First-principles data

Sc4SiN3 (P6_3/mmc, no. 194) by r²SCAN => average QTAIM atomic volume of Sc 9.4 Å3, average QTAIM atomic volume of Si 25.4 Å3, average QTAIM atomic volume of N 14.2 Å3
NiCuAu6 (I4/mmm) by r²SCAN => average QTAIM atomic volume of Ni 10.7 Å3, average QTAIM atomic volume of Cu 10.5 Å3, average QTAIM atomic volume of Au 17.6 Å3
Sc3Rh4Al (R-3m) by r²SCAN => average QTAIM atomic volume of Sc 9.7 Å3, average QTAIM atomic volume of Rh 22.0 Å3, average QTAIM atomic volume of Al 8.0 Å3
Ba8As5F (I-4, no. 82) by r²SCAN+rVV10 => average QTAIM atomic volume of Ba 29.8 Å3, average QTAIM atomic volume of As 42.7 Å3, average QTAIM atomic volume of F 22.9 Å3
IrRu5V6 (P2/m, no. 10) by r²SCAN => average QTAIM atomic volume of V 9.3 Å3, average QTAIM atomic volume of Ru 17.3 Å3, average QTAIM atomic volume of Ir 19.7 Å3
RbSr2Cr2F11 (I4/mmm) by r²SCAN+U => average QTAIM atomic volume of Rb 27.3 Å3, average QTAIM atomic volume of Sr 16.2 Å3, average QTAIM atomic volume of Cr 7.4 Å3, average QTAIM atomic volume of F 14.4 Å3
Y6As3TeS2 (C2/m, no. 12) by r²SCAN => average QTAIM atomic volume of Y 15.9 Å3, average QTAIM atomic volume of As 33.1 Å3, average QTAIM atomic volume of Te 37.6 Å3, average QTAIM atomic volume of S 29.9 Å3
Ni2Nb2Ti2C (I-4m2, no. 119) by r²SCAN => average QTAIM atomic volume of Ti 10.2 Å3, average QTAIM atomic volume of Nb 15.0 Å3, average QTAIM atomic volume of Ni 16.6 Å3, average QTAIM atomic volume of C 11.7 Å3
GaRhO4 (P21/c) by r²SCAN => average QTAIM atomic volume of Ga 6.9 Å3, average QTAIM atomic volume of Rh 10.2 Å3, average QTAIM atomic volume of O 11.1 Å3
Ru2CeSi2 (I4/mmm, no. 139) by r²SCAN => average QTAIM atomic volume of Ce 19.3 Å3, average QTAIM atomic volume of Ru 19.0 Å3, average QTAIM atomic volume of Si 14.2 Å3
AlCu3Pt6 (P2_1/m, no. 11) by r²SCAN => average QTAIM atomic volume of Pt 17.5 Å3, average QTAIM atomic volume of Cu 10.3 Å3, average QTAIM atomic volume of Al 4.7 Å3
YTa2Si2 (I4/mmm) by r²SCAN => average QTAIM atomic volume of Y 15.2 Å3, average QTAIM atomic volume of Ta 17.6 Å3, average QTAIM atomic volume of Si 21.5 Å3
Co3Fe (P2/m, no. 10) by r²SCAN => average QTAIM atomic volume of Fe 10.8 Å3, average QTAIM atomic volume of Co 11.3 Å3
GaAg (P-6m2, no. 187) by r²SCAN => average QTAIM atomic volume of Ag 17.7 Å3, average QTAIM atomic volume of Ga 16.2 Å3
HfAg3Br2F6 (C2/m, no. 12) by r²SCAN => average QTAIM atomic volume of Ag 19.2 Å3, average QTAIM atomic volume of Hf 9.8 Å3, average QTAIM atomic volume of Br 30.3 Å3, average QTAIM atomic volume of F 15.3 Å3
Ti5InBi2 (I4/mcm) by r²SCAN => average QTAIM atomic volume of Ti 13.8 Å3, average QTAIM atomic volume of In 25.8 Å3, average QTAIM atomic volume of Bi 30.4 Å3
zinc indium selenide (P3m1, no. 156) by r²SCAN+rVV10 => average QTAIM atomic volume of Zn 14.8 Å3, average QTAIM atomic volume of In 18.9 Å3, average QTAIM atomic volume of Se 32.5 Å3
Ce2LaO4I (P4/mmm, no. 123) by r²SCAN+U => average QTAIM atomic volume of La 18.1 Å3, average QTAIM atomic volume of Ce 20.9 Å3, average QTAIM atomic volume of O 14.8 Å3, average QTAIM atomic volume of I 47.0 Å3
YbO2H2Cl (P2_1/m, no. 11) by r²SCAN+rVV10 => average QTAIM atomic volume of Yb 12.2 Å3, average QTAIM atomic volume of O 12.7 Å3, average QTAIM atomic volume of H 2.1 Å3, average QTAIM atomic volume of Cl 25.9 Å3
CrNa2CsO4 (I-42m, no. 121) by r²SCAN+U => average QTAIM atomic volume of Cs 32.4 Å3, average QTAIM atomic volume of Na 9.4 Å3, average QTAIM atomic volume of Cr 7.9 Å3, average QTAIM atomic volume of O 18.3 Å3
GaIrMnTa (F-43m, no. 216) by r²SCAN => average QTAIM atomic volume of Ta 12.6 Å3, average QTAIM atomic volume of Mn 12.0 Å3, average QTAIM atomic volume of Ir 20.2 Å3, average QTAIM atomic volume of Ga 11.6 Å3
Ba3FeRu2O9 (P63mc) by r²SCAN+U => average QTAIM atomic volume of Ba 21.4 Å3, average QTAIM atomic volume of Fe 7.5 Å3, average QTAIM atomic volume of Ru 10.1 Å3, average QTAIM atomic volume of O 12.1 Å3
Ir2CoCr (Amm2, no. 38) by r²SCAN => average QTAIM atomic volume of Cr 9.2 Å3, average QTAIM atomic volume of Co 10.7 Å3, average QTAIM atomic volume of Ir 16.3 Å3
U3RbCs4O12 (Im-3m, no. 229) by r²SCAN => average QTAIM atomic volume of Cs 31.0 Å3, average QTAIM atomic volume of Rb 22.1 Å3, average QTAIM atomic volume of U 14.6 Å3, average QTAIM atomic volume of O 15.2 Å3
fangite (Tl3AsS4) by r²SCAN+rVV10 => average QTAIM atomic volume of Tl 30.0 Å3, average QTAIM atomic volume of As 13.7 Å3, average QTAIM atomic volume of S 28.5 Å3
Ga2PdLa2 (C2/m, no. 12) by r²SCAN => average QTAIM atomic volume of La 24.6 Å3, average QTAIM atomic volume of Pd 25.3 Å3, average QTAIM atomic volume of Ga 25.4 Å3
YErNa2Te4 (P2/m, no. 10) by r²SCAN+rVV10 => average QTAIM atomic volume of Na 10.0 Å3, average QTAIM atomic volume of Er 16.9 Å3, average QTAIM atomic volume of Y 16.3 Å3, average QTAIM atomic volume of Te 48.3 Å3
IrNiTi4 (P4/mmm, no. 123) by r²SCAN => average QTAIM atomic volume of Ni 18.0 Å3, average QTAIM atomic volume of Ir 22.2 Å3
Mn3ZnO10 (P1, no. 1) by r²SCAN+U+rVV10 => average QTAIM atomic volume of Zn 10.7 Å3, average QTAIM atomic volume of Mn 6.7 Å3, average QTAIM atomic volume of O 13.6 Å3
NbCs2F6 (P-3m1, no. 164) by r²SCAN => average QTAIM atomic volume of Cs 33.6 Å3, average QTAIM atomic volume of Nb 10.8 Å3, average QTAIM atomic volume of F 15.9 Å3
GaIn2Rh2 (Immm, no. 71) by r²SCAN => average QTAIM atomic volume of Rh 19.1 Å3, average QTAIM atomic volume of In 18.0 Å3, average QTAIM atomic volume of Ga 13.6 Å3
V2FeS4 (P1, no. 1) by r²SCAN => average QTAIM atomic volume of Fe 10.2 Å3, average QTAIM atomic volume of V 9.5 Å3, average QTAIM atomic volume of S 21.7 Å3